Calculated properties

Within r²SCAN, Ni3GeTe2 in P63/mmc, #194 is found to have a unit cell volume (12 atoms) of 225.2 Å³.

Within MACE-MPA-0 (machine-learned potential), Sr8Sb4OH2 in I4/mmm, #139 is found to have a unit cell volume (Z = 2) of 871.4 Å³.

Within PET-OMat-S+D3(BJ) (machine-learned potential), Cd3SeTe2 in Imm2, #44 is found to have a unit cell volume (12 atoms) of 391.2 Å³.

Zr2Se3Te in P-3m1, #164 was studied in PBE+D3(BJ), where its unit cell volume (12 atoms) equals 303.0 Å³.